Calculated properties

With LDA, we obtain for monoclinic In5P4Sb (Cm) an E_form of -0.18 eV atom⁻¹.
With mBEEF, we obtain for the (100) surface of KLi2SbSe4 (I-42m) (7.0 Å film) a surface ionization potential of 6.23 eV.
Calculations on AgZn2 (C2/m) with r²SCAN yield an EFG Vzz (Ag) of -1.42 ×10²¹ V/m² and a ηQ(Ag) of 0.79.
With HSE06 + SOC, we obtain for free carriers (electrons) in cubic strontium nitride fluoride (Fd-3m) a thermoelectric power at 600 K and a carrier density of 1e+18 cm⁻³ of -459 μV K⁻¹, a thermoelectric power at 600 K and a carrier density of 1e+19 cm⁻³ of -265 μV K⁻¹ and a thermoelectric power at 600 K and a carrier density of 1e+20 cm⁻³ of -103 μV K⁻¹.
Calculations on monoclinic BiTiZr4 (C2/c) with r²SCAN yield a volume-normalised absorption cross-section of a small spherical particle in water over 400–700 nm of 14 μm²/μm³ and a volume-normalised absorption cross-section of a small spherical particle in water over 700–1350 nm of 4.5 μm²/μm³.
Calculations on YCuP2 (P4/nmm) with r²SCAN yield an interband imaginary permittivity ε″ at 3 eV of 12 and an interband imaginary permittivity ε″ at 5 eV of 7.9.
Calculations on rhombohedral GdI (R-3m) with r2SCAN+rVV10 yield an average Bader charge of Gd of 0.68 e and an average Bader charge of I of -0.68 e.
Calculations on K2Be2AmF8 (R-3m) with r²SCAN yield a dNN(Be–F) of 1.55 angstrom, a dNN(Am–F) of 2.57 angstrom and a dNN(K–F) of 2.60 angstrom.